Simulation summary

| Crystal | Symmetry | Method | Result |
|---|---|---|---|
| SrPd$_{4}$SbAs$_{2}$ | P4/mmm | r²SCAN | average net Bader charge per Sr atom 1.43 e; average net Bader charge per Pd atom -0.30 e; average net Bader charge per Sb atom 0.50 e; average net Bader charge per As atom -0.36 e |
| BaRhAl$_{9}$ | P6$_{3}$/mmc | r²SCAN | average net Bader charge per Ba atom 1.12 e; average net Bader charge per Rh atom -4.82 e; average net Bader charge per Al atom 0.41 e |
| Cl1 Ho1 Mo1 O4 | C2/m | r²SCAN | average net Bader charge per Ho atom 2.27 e; average net Bader charge per Mo atom 2.77 e; average net Bader charge per O atom -1.08 e; average net Bader charge per Cl atom -0.74 e |
| Cs2ThBr4F2 | C2/m | r2SCAN+rVV10 | average net Bader charge per Cs atom 0.87 e; average net Bader charge per Th atom 2.67 e; average net Bader charge per Br atom -0.72 e; average net Bader charge per F atom -0.76 e |
| Sr$_{4}$CrRe$_{2}$O$_{12}$ | R$\bar{3}$m | r2SCAN+U | average net Bader charge per Sr atom 1.66 e; average net Bader charge per Cr atom 1.91 e; average net Bader charge per Re atom 2.94 e; average net Bader charge per O atom -1.20 e |
| YAu$_{6}$Ga | C2/m | r²SCAN | average net Bader charge per Y atom 1.85 e; average net Bader charge per Au atom -0.42 e; average net Bader charge per Ga atom 0.70 e |
| La$_{3}$Ge$_{2}$Si$_{4}$ | C2/m | r²SCAN | average net Bader charge per La atom 1.44 e; average net Bader charge per Ge atom -0.86 e; average net Bader charge per Si atom -0.65 e |
| C$_{7}$H$_{7}$CeN$_{2}$O$_{8}$ | P$\bar{1}$ | r2SCAN+rVV10 | average net Bader charge per Ce atom 2.31 e; average net Bader charge per C atom 1.07 e; average net Bader charge per O atom -1.26 e; average net Bader charge per N atom -1.29 e; average net Bader charge per H atom 0.41 e |
| RbCeCdSe3 | Cmcm | r2SCAN+rVV10 | average net Bader charge per Rb atom 0.82 e; average net Bader charge per Ce atom 1.80 e; average net Bader charge per Cd atom 0.64 e; average net Bader charge per Se atom -1.09 e |
| GaAl$_{2}$ | Pnma | r²SCAN | average net Bader charge per Ga atom -0.72 e; average net Bader charge per Al atom 0.36 e |
| La$_{3}$AsO$_{3}$ | R$\bar{3}$ | r²SCAN | average net Bader charge per La atom 1.96 e; average net Bader charge per As atom -1.72 e; average net Bader charge per O atom -1.38 e |